{"compound": "Ni5AuZn4", "space_group": "P4/mmm", "method": "r²SCAN", "ΔH_f [eV atom⁻¹]": -0.2}
{"compound": "Sr2Bi3FeO12", "space_group": "P-31m", "method": "HSE", "ΔH_f [eV atom⁻¹]": -1.3}